DFT results

* Ag2Al2La [I4/mmm]: PBEsol V/N 20.9 Å³ per atom
* Au2Cs3O4 [C2]: r2SCAN V/N 23.9 Å³ per atom